Computed values

| formula | space group | case | theory | remark | result |
|---|---|---|---|---|---|
| CsCl-type FeRh (110) surface | - | top layer FeRh, then FeRh | r2SCAN | - | displacement of surface iron atoms away from the middle of the slab 0.07 angstrom; displacement of surface rhodium atoms away from the middle of the slab -0.12 angstrom |
| CaInF3 | R3m, no. 160 | - | HSE06 | - | ε∞ 2.96; refractive index 1.72; birefringence magnitude 0.027; normal-incidence reflectance below the band gap 0.070; αel 8.30 Å³ per formula unit |
| CHKN4O | P21/c | - | r2SCAN+rVV10 | - | magnitude of the H quadrupole coupling constant 0.146 MHz; highest-frequency H NQR line 0.119 MHz |
| elpasolite Cs2NaBiF6 | Fm-3m | (100) surface, ending in half a plane of Cs2F2 over NaBiF4 | r2SCAN | - | surface formation energy 0.3 J m⁻² |
| ordered Cs0.5K1.5AuBi | Pm, no. 6 | - | r2SCAN | - | ρ 5.814 g/cm3; mean distance to the closest neighbouring atom 3.155 angstrom; length of lattice vector a 6.458 angstrom; lattice parameter b 6.951 angstrom; c 7.162 angstrom; β (conventional cell) 109.4 ° |
| β-Ga2O3 | C2/m | Hf on Ga's site next to Sn on Ga's site | HSE06 | - | complex binding energy (Hf_{Ga}^+1 + Sn_{Ga}^+1 -> (Hf_{Ga}–Sn_{Ga})^+2, > 0 is attractive) -0.43 eV |
| amorphous Sn40In33Ge27 oxide | - | - | r2SCAN+rVV10 | a learned potential made the glass | mass density 6.263 g/cm3; Young's modulus E 113.196 GPa; cation coordination number (mean) 5.526; mean bond length ⟨d⟩ 2.040 angstrom; formation energy per atom (E_form) -1.763 eV/atom |
| LaRhSn3 | I4mm | - | r2SCAN | - | stiffness coefficient c11 137 GPa; stiffness coefficient c12 49.9 GPa; stiffness coefficient c13 59.2 GPa; stiffness coefficient c33 130 GPa; stiffness coefficient c44 22.2 GPa; stiffness coefficient c66 35.2 GPa |
| CaFeSi4O10 | P4/ncc, no. 130 | - | HSE06 | - | theoretical minimum direct band gap 4.57 eV |
| wurtzite GaN | P63mc | interstitial Fe | HSE06 | further charges may be stable | no-phonon line energy for hole trapping by the defect in charge state +1 1.94 eV; Franck-Condon shift dFC for capture of a hole by a center of charge +1 0.69 eV; average vibrational quantum for hole capture by a center of charge +1 69 meV; Huang–Rhys factor (lower bound) for hole capture in the +1 charge state 9.9; classical energy barrier for hole capture by multiphonon emission at charge +1 0.57 eV; free-to-bound emission peak (radiative hole capture, initial q = +1) 1.25 eV |
| CdAlSbTe | R3m, no. 160 | - | r2SCAN | - | theoretical Kane energy EP of the lowest direct interband transition 9.51 eV |
| Mg3Hf2TiIr3Ga3 | Imm2 | +3.6% biaxial strain in the (001) plane, other dimensions held | r2SCAN | - | softest optical mode frequency at q = 0 (negative if unstable) 52.35 cm⁻¹ |
| L21-Ni2TiAl | - | - | rev-vdW-DF2 | - | ΔHf -0.6 eV/atom |
| Ni5Pt6 | P1, no. 1 | - | r2SCAN | - | μ0M 0.52 T; spin polarization of the density of states at the Fermi level -57 % |
| In2SeS2 | P-3m1, no. 164 | - | HSE06 | - | ε∞ 7.42; refractive index 2.72; birefringence magnitude 0.477; normal-incidence reflectance below the band gap 0.214; αel 19.2 Å³ per formula unit |
| Ba6SeS3Br2 | C2/m, no. 12 | - | r2SCAN+rVV10 | - | stiffness coefficient c44 34.1 GPa; stiffness coefficient c55 34.1 GPa; stiffness coefficient c66 23.3 GPa; stiffness coefficient c15 -15.3 GPa; stiffness coefficient c25 15.3 GPa; stiffness coefficient c35 0.0 GPa |
| SrSbS2F | P-1, no. 2 | - | HSE06 | - | theoretical minimum direct band gap 2.10 eV; theoretical Eg^SOC 2.04 eV; theoretical direct band gap with SOC 2.08 eV |
| LiLuW2O8 | P2/c, no. 13 | - | r2SCAN | - | electron DOS effective mass 5.1 m_0; effective density of states in the conduction band at 300 K 2.9e+20 per cm³; ΔE to next CB 0.00 eV; hole mass 3.5 m_0; density of states effective mass of holes 5.4 m_0; effective valence band density of states (300 K) 3.2e+20 per cm³ |
| Li2Cu4S3 | C2/m, no. 12 | - | r2SCAN | - | convex hull distance ΔE_hull 29 meV atom⁻¹; atomization energy per atom 3.69 eV/atom; ρ 4.40 g/cm3 |
| Pt2In | P6_3/mmc, no. 194 | - | PBEsol | - | average volume per atom 17 Å^3/atom |
| NiAs-type IrSn | P63/mmc | - | r2SCAN, from the optical spectrum | - | ħω_p (Drude) 6.45 eV |
| SrMgIn3 | I-4m2 | - | r2SCAN | - | imaginary part of the interband dielectric function at 0.5 eV 15; imaginary part of the interband dielectric function at 0.75 eV 18; imaginary part of the interband dielectric function at 1 eV 24; imaginary part of the interband dielectric function at 1.25 eV 26; imaginary part of the interband dielectric function at 1.5 eV 26; imaginary part of the interband dielectric function at 2 eV 29 |
| Y2Au3ZnAl4 | P-4m2 | - | r2SCAN | - | shear modulus G 40.9 GPa; elastic modulus 109 GPa; Poisson's ratio (μ) 0.33; ρ 8.15 g/cm3; bulk modulus 107 GPa; universal anisotropic index 0.29 |
| MgTi2Co2Ir2Al | P-4m2 | - | r2SCAN | - | incompressibility 185 GPa |
| Li3NbO4 | I4/mmm, no. 139 | - | PET-OMat-S (machine-learned potential) | - | elastic tensor component C44 90.97 GPa; Poisson's ratio (Voigt–Reuss–Hill average) 0.170; isotropic aggregate VP 7.855 km/s; transverse acoustic velocity vT in polycrystalline form 4.954 km/s; elastic Debye temperature θD 773.2 K |
| Ba3CoO5 | I4/mcm, no. 140 | - | r2SCAN+U | - | average volume per atom 17 Å^3/atom |
| Er2B2O5Cl2 | Pbam, no. 55 | - | r2SCAN | - | vib. free energy (50 K) 82 meV atom⁻¹; vib. free energy (100 K) 79 meV atom⁻¹; vib. free energy (200 K) 66 meV atom⁻¹; vib. free energy (298 K) 46 meV atom⁻¹; vib. free energy (600 K) -50 meV atom⁻¹; vib. free energy (1000 K) -228 meV atom⁻¹ |
| C12H12O6P2 | P21/c | - | r2SCAN+rVV10 | - | convex hull distance ΔE_hull 107 meV atom⁻¹; atomization energy per atom 5.12 eV/atom; ρ 1.78 g/cm3 |
| Sn6S3SeTe2 | C2/m, no. 12 | - | PET-OMat-S (machine-learned potential) | without LO-TO splitting | highest phonon wavenumber at q = 0 (without LO–TO splitting) 163 cm⁻¹ |
| ZnNiVO4 | C222_1, no. 20 | - | HSE06 | - | theoretical bandgap 2.9 eV |
| ScNiZnSn | F-43m, no. 216 | - | phonons alone in r2SCAN, at 300 K | - | electron mean free path λ at 300 K (r2SCAN) 3.9 nm |
| MnFe4Co4Ni | P4mm, no. 99 | - | PET-OMat-S (machine-learned potential) | - | incompressibility 133 GPa |